r2SCAN+rVV10 run on Ho(0001) grown on HgCdO₂(100) finished: shortest distance across = 2.16 Å, interface dipole = -1.22 eV
r2SCAN shifted to the HSE06 gap run on RbNa₂Cu₃P₂ (R3̄m) finished: computed onset above band gap = 0.01 eV, onset of direct absorption at 10 per μm = 1.99 eV, direct absorption at 589 nm = 14 per μm, efficiency of an ideal solar cell 0.5 μm thick by direct absorption = 32.8 %
DFT-r2SCAN run on TiNb₃In (C2/m) finished: computed band gap = 0.00 eV
r2SCAN+rVV10 with HSE06 band edges run on cinnabar (mercuric sulfide) (P3₂21), O incorporated on the S sublattice, growth conditions most conducive to defect formation finished: formation energy with Fermi level at valence band top (charge +2) = 0.48 eV, formation energy with Fermi level at valence band top (charge +1) = 1.75 eV, formation energy with Fermi level at valence band top (charge 0) = 1.18 eV, formation energy with Fermi level at valence band top (charge -1) = 3.52 eV, formation energy with Fermi level at valence band top (charge -2) = 5.49 eV